- tetragonal MnFeNi6 (No. 123): DFT (PBEsol) unit-cell volume (Z = 1) 85.84 Å³, volume per atom 10.73 Å³
- orthorhombic ordered Ba0.25Ca0.75S (No. 65): HSE06 hybrid DFT volume of the unit cell 409.8 Å³, number of atoms in the cell 16
- monoclinic NaSbS2 (C2/c): DFT (PBEsol) unit cell volume (Z = 4) 370.7 Å³
- monoclinic NaMn2Br6 (No. 5): r2SCAN meta-GGA volume of the conventional unit cell (18 atoms) 472.0 Å³
- MgCdZn2Te4 (I-4): r2SCAN+rVV10 unit cell volume 494.7 Å³, number of atoms in the cell 16, volume per atom 30.92 Å³
- triclinic Ir2Rh3Pt2 (No. 2): DFT (PBEsol) conventional cell volume (7 atoms) 98.53 Å³
- rhombohedral ordered Ga0.5In1.5O3 (No. 146): optB88-vdW unit cell volume (hexagonal axes) 373.4 Å³, number of atoms in the cell 30
- monoclinic FrLiF2 (No. 15): r2SCAN meta-GGA volume of the unit cell 600.6 Å³, number of formula units Z 8
- cubic MnFe2Ga (No. 225): HSE06 hybrid DFT (remark: not the ground state; doubtful) unit cell volume 226.7 Å³, number of formula units Z 4
- tetragonal ScLuO3 (No. 140): DFT (PBEsol) cell volume 256.1 Å³, number of atoms in the cell 20, volume per atom 12.80 Å³
- WMoO6 (P-1): r2SCAN+U unit cell volume 215.5 Å³, number of formula units Z 2
- hexagonal Sc3In (No. 194): rev-vdW-DF2 unit cell volume (Z = 2) 180.9 Å³
- rhombohedral InSbO3 (No. 160): r2SCAN meta-GGA conventional cell volume (hexagonal axes, Z = 3) 236.8 Å³
- In2Te3 (F-43m): r2SCAN+D3(BJ) unit cell volume 6474 Å³, number of atoms in the cell 180
- orthorhombic La2Te5 (No. 63): r2SCAN+rVV10 unit cell volume 899.1 Å³, number of atoms in the cell 28
- cubic PuSb (No. 225): DFT (PBEsol) volume of the conventional unit cell 230.9 Å³, number of formula units Z 4